First-principles data

| compound | space group | experimental value | functional | result |
|---|---|---|---|---|
| FeF3 | P6322 | FeF3 (R-3c): saturation magnetisation = 0.004 T (300 K); FeF3 (pyrochlore, Fd-3m): ordered moment = 3.32 μB (for Fe, neutron diffraction) | r²SCAN+U | largest atomic moment 4.08 μB; magnetisation 0.00 T; lead of parallel spins over the best other order -119.1 meV per magnetic atom |
| Pt12In3Al | P4/mmm | - | DFT (r2SCAN) | electrons per atom (filled shells, Pt 5d) 9.0; band centre from the Fermi level (filled shells, Pt 5d) -3.23 eV; electrons per atom (filled shells, In 5s) 1.2; band centre from the Fermi level (filled shells, In 5s) -6.34 eV; electrons per atom (filled shells, In 5p) 2.0; band centre from the Fermi level (filled shells, In 5p) -4.73 eV |